r2SCAN predicts that AgPdFe₂ [Pmma, no. 51] (remark: the magnetic order is undecided) has a total magnetic moment per formula unit of 5.7 μB.
r2SCAN gives CsBa2Nb3O10 [P4/mmm] a total magnetic moment per formula unit of 0.00 μB.
HSE06 gives Fe2Al3 [P-3m1] (remark: not the ground state) a total magnetic moment per formula unit of 4.60 μB.
r2SCAN predicts that Zn₃Pd₂Sr [P6/mmm, no. 191] has a total magnetic moment per formula unit of 0.00 μB.
r2SCAN gives Ga₃ZnNa₂F₁₂ [P1̄, no. 2] a total magnetic moment per formula unit of 0.00 μB.
r2SCAN+rVV10 predicts that Sn₂GeI₆ [R3̄, no. 148] has a total magnetic moment per formula unit of 0.00 μB.
r2SCAN predicts that ZnTa₈Zr₇C₁₆ [P1̄, no. 2] has a total magnetic moment per formula unit of 0.00 μB.
r2SCAN predicts that AlBe₄Ni [R3̄m, no. 166] has a total magnetic moment per formula unit of 0.00 μB.
r2SCAN predicts that ZnIn2Te4 [I-42m] has a total magnetic moment per formula unit of 0.00 μB.
r2SCAN predicts that PdHo₂Ge₆ [Amm2, no. 38] (remark: 4f moments left out) has a total magnetic moment per formula unit of 0.00 μB.
r2SCAN predicts that BaPd8As4 [I4/m] has a total magnetic moment per formula unit of 0.00 μB.
LDA predicts that CoPAs₂Cl₂ [C2, no. 5] (remark: another spin order may be lower) has a total magnetic moment per formula unit of 1.00 μB.
HSE06 predicts that AlTiO₃ [R3c, no. 161] (remark: another spin order may be lower) has a total magnetic moment per formula unit of 1.0 μB.
HSE12s predicts that Fe₄HfGe₂ [P4₂/mnm, no. 136] has a total magnetic moment per formula unit of 11.68 μB.
HSE06 gives CaMnF6 [P312] (remark: another spin order may be lower) a total magnetic moment per formula unit of 3.00 μB.
LDA predicts that Al₂MoKF₆ [Fm3̄m, no. 225] (remark: another spin order may be lower) has a total magnetic moment per formula unit of 3.0 μB.
HSE06 predicts that Ru₃ZrBa₄O₁₂ [R3̄m, no. 166] (remark: other calculations of this phase find no net moment) has a total magnetic moment per formula unit of 4.0 μB.
PBEsol gives In₃Ni₂Co [P3̄m1, no. 164] (remark: another spin order may be lower) a total magnetic moment per formula unit of 0.62 μB.
PBEsol predicts that Fe4Co3Pt [Im-3m] has a total magnetic moment per formula unit of 16.79 μB.
PBEsol+SOC gives SnFeAg₂S₄ [Fmm2, no. 42] a total magnetic moment per formula unit of 0.00 μB.
r2SCAN+rVV10 gives BiLiTeO₆ [P312, no. 149] a total magnetic moment per formula unit of 0.00 μB.
r2SCAN gives MgCo₂S₄ (magnesium cobalt sulfide) [Fd3̄m, no. 227] a total magnetic moment per formula unit of 0.00 μB.
r2SCAN gives In₃Zr₅Sc [P6₃/mcm, no. 193] a total magnetic moment per formula unit of 1.19 μB.
PBE predicts that Fe₂RbF₆ [Imma, no. 74] has a total magnetic moment per formula unit of 0.00 μB.